DFT results

Zn7Ga3 [#2]; r²SCAN; free-carrier plasma frequency: 7.96 eV; r.m.s. Fermi speed: 12.3 ×10⁵ m/s; resistivity–mean free path product (ρλ): 10.2 ×10⁻¹⁶ Ω m²; minimum unscreened plasma frequency: 6.30 eV; maximum plasma energy ħω_p: 9.26 eV; resistivity × MFP along the best axis: 7.97 ×10⁻¹⁶ Ω m²
Mg9AgIn2 [#123]; r²SCAN; free-carrier plasma frequency: 6.67 eV; r.m.s. Fermi speed: 9.96 ×10⁵ m/s; resistivity–mean free path product (ρλ): 11.5 ×10⁻¹⁶ Ω m²; minimum unscreened plasma frequency: 6.18 eV; maximum plasma energy ħω_p: 6.90 eV; resistivity × MFP along the best axis: 10.9 ×10⁻¹⁶ Ω m²
RhPd2Cu [#160]; r²SCAN; free-carrier plasma frequency: 6.16 eV; r.m.s. Fermi speed: 4.34 ×10⁵ m/s; resistivity–mean free path product (ρλ): 6.94 ×10⁻¹⁶ Ω m²; minimum unscreened plasma frequency: 5.42 eV; maximum plasma energy ħω_p: 6.50 eV; resistivity × MFP along the best axis: 6.07 ×10⁻¹⁶ Ω m²
ScPtAuIn [#216]; r²SCAN; free-carrier plasma frequency: 6.48 eV; r.m.s. Fermi speed: 8.12 ×10⁵ m/s; resistivity–mean free path product (ρλ): 9.77 ×10⁻¹⁶ Ω m²
Ba7In2P2 [#65]; r²SCAN; free-carrier plasma frequency: 1.67 eV; r.m.s. Fermi speed: 3.02 ×10⁵ m/s; resistivity–mean free path product (ρλ): 58.2 ×10⁻¹⁶ Ω m²; minimum unscreened plasma frequency: 1.33 eV; maximum plasma energy ħω_p: 2.03 eV; resistivity × MFP along the best axis: 45.0 ×10⁻¹⁶ Ω m²
Pd9SnSb2 [#123]; r²SCAN; free-carrier plasma frequency: 3.73 eV; r.m.s. Fermi speed: 4.00 ×10⁵ m/s; resistivity–mean free path product (ρλ): 15.6 ×10⁻¹⁶ Ω m²; minimum unscreened plasma frequency: 3.14 eV; maximum plasma energy ħω_p: 4.00 eV; resistivity × MFP along the best axis: 13.3 ×10⁻¹⁶ Ω m²
Y4Ni3Al [#25]; r²SCAN; free-carrier plasma frequency: 2.82 eV; r.m.s. Fermi speed: 3.26 ×10⁵ m/s; resistivity–mean free path product (ρλ): 21.8 ×10⁻¹⁶ Ω m²; minimum unscreened plasma frequency: 1.54 eV; maximum plasma energy ħω_p: 3.61 eV; resistivity × MFP along the best axis: 13.3 ×10⁻¹⁶ Ω m²
CuAuGa [#107]; r²SCAN; free-carrier plasma frequency: 8.07 eV; r.m.s. Fermi speed: 12.1 ×10⁵ m/s; resistivity–mean free path product (ρλ): 9.32 ×10⁻¹⁶ Ω m²; minimum unscreened plasma frequency: 7.76 eV; maximum plasma energy ħω_p: 8.22 eV; resistivity × MFP along the best axis: 9.01 ×10⁻¹⁶ Ω m²
Cu2GeTe3 [Cc]; r2SCAN+rVV10; free-carrier plasma frequency: 0.86 eV; r.m.s. Fermi speed: 3.44 ×10⁵ m/s; resistivity–mean free path product (ρλ): 238 ×10⁻¹⁶ Ω m²; minimum unscreened plasma frequency: 0.60 eV; maximum plasma energy ħω_p: 1.16 eV; resistivity × MFP along the best axis: 138 ×10⁻¹⁶ Ω m²
B2 TiRh [Pm-3m]; r²SCAN; free-carrier plasma frequency: 6.16 eV; r.m.s. Fermi speed: 3.98 ×10⁵ m/s; resistivity–mean free path product (ρλ): 5.45 ×10⁻¹⁶ Ω m²
Sc3RuIn3Sn2 [#189]; r²SCAN; free-carrier plasma frequency: 2.05 eV; r.m.s. Fermi speed: 3.99 ×10⁵ m/s; resistivity–mean free path product (ρλ): 49.4 ×10⁻¹⁶ Ω m²; minimum unscreened plasma frequency: 1.98 eV; maximum plasma energy ħω_p: 2.08 eV; resistivity × MFP along the best axis: 49.1 ×10⁻¹⁶ Ω m²
LaAuGaAl2 [#44]; r²SCAN; free-carrier plasma frequency: 4.20 eV; r.m.s. Fermi speed: 7.63 ×10⁵ m/s; resistivity–mean free path product (ρλ): 22.4 ×10⁻¹⁶ Ω m²; minimum unscreened plasma frequency: 3.97 eV; maximum plasma energy ħω_p: 4.41 eV; resistivity × MFP along the best axis: 20.7 ×10⁻¹⁶ Ω m²
Rb3ThPu2Se6 [#12]; r2SCAN+rVV10; free-carrier plasma frequency: 0.46 eV; r.m.s. Fermi speed: 0.53 ×10⁵ m/s; resistivity–mean free path product (ρλ): 141 ×10⁻¹⁶ Ω m²; minimum unscreened plasma frequency: 0.18 eV; maximum plasma energy ħω_p: 0.63 eV; resistivity × MFP along the best axis: 75.3 ×10⁻¹⁶ Ω m²
Ge5Te6 [R-3m]; r2SCAN+rVV10; free-carrier plasma frequency: 3.29 eV; r.m.s. Fermi speed: 4.57 ×10⁵ m/s; resistivity–mean free path product (ρλ): 22.9 ×10⁻¹⁶ Ω m²; minimum unscreened plasma frequency: 2.64 eV; maximum plasma energy ħω_p: 3.57 eV; resistivity × MFP along the best axis: 19.7 ×10⁻¹⁶ Ω m²
NiRhSi [Pnma]; r²SCAN; free-carrier plasma frequency: 2.62 eV; r.m.s. Fermi speed: 2.14 ×10⁵ m/s; resistivity–mean free path product (ρλ): 16.5 ×10⁻¹⁶ Ω m²; minimum unscreened plasma frequency: 2.19 eV; maximum plasma energy ħω_p: 2.93 eV; resistivity × MFP along the best axis: 14.4 ×10⁻¹⁶ Ω m²
Ag4ZnGa [#25]; r²SCAN; free-carrier plasma frequency: 7.28 eV; r.m.s. Fermi speed: 12.7 ×10⁵ m/s; resistivity–mean free path product (ρλ): 12.2 ×10⁻¹⁶ Ω m²; minimum unscreened plasma frequency: 6.48 eV; maximum plasma energy ħω_p: 7.89 eV; resistivity × MFP along the best axis: 10.8 ×10⁻¹⁶ Ω m²